## hexagonal Hf$_{3}$Rh$_{2}$Al$_{3}$ (space group P$\bar{6}$2m)
r2SCAN results
volume of the conventional unit cell: 143.6 Å³
number of formula units Z: 1

## monoclinic Cr$_{2}$Zn$_{2}$Al$_{7}$ (space group C2/m)
r2SCAN results
cell volume V: 329.8 Å³
number of formula units Z: 2
volume per atom: 14.99 Å³

## tetragonal NaAuS$_{2}$ (space group I4$_{1}$/amd)
PET-MAD-S 1.6 (machine-learned potential) results
volume of the unit cell: 314.7 Å³
number of formula units Z: 4

## monoclinic C$_{22}$H$_{14}$O$_{3}$ (space group Cc)
r²SCAN+rVV10 results
cell volume: 1491 Å³
number of atoms in the cell: 156